Calculated properties

[hybrid DFT (HSE06)] amorphous Si3N4, interstitial Au (remark: this method failed its lab check in oxides; a learned potential made the glass): site-to-site spread (1σ) of the (+2/+1) transition level above the valence band maximum = 0.19 eV, site-to-site spread (1σ) of the (+1/0) transition level above the valence band maximum = 0.37 eV, site-to-site spread (1σ) of the (0/-1) transition level above the valence band maximum = 0.62 eV, site-to-site spread (1σ) of the (+1/-1) transition level above the valence band maximum = 0.47 eV
[hybrid DFT (HSE06)] glassy Si–N–O (40 at.% Si, 40 at.% N and 20 at.% O), chlorine at an interstitial site (Clᵢ) (remark: this method failed its lab check in oxides; a learned potential made the glass): site-to-site spread (1σ) of the (+1/0) transition level above the valence band maximum = 0.79 eV, site-to-site spread (1σ) of the (0/-1) transition level above the valence band maximum = 0.59 eV, site-to-site spread (1σ) of the (+1/-1) transition level above the valence band maximum = 0.58 eV
[hybrid DFT (HSE06)] glassy Al–O (40 at.% Al and 60 at.% O), manganese substitutional on aluminum (MnAl) (remark: this method failed its lab check; a learned potential made the glass): site-to-site spread (1σ) of the (+1/0) transition level above the valence band maximum = 0.26 eV, site-to-site spread (1σ) of the (0/-1) transition level above the valence band maximum = 0.68 eV
[hybrid DFT (HSE06)] glassy Zr–Al–O (18.2 at.% Zr, 18.2 at.% Al and 63.6 at.% O), fluorine at an interstitial site (Fᵢ) (remark: this method failed its lab check; a learned potential made the glass): site-to-site spread (1σ) of the (0/-1) transition level above the valence band maximum = 0.17 eV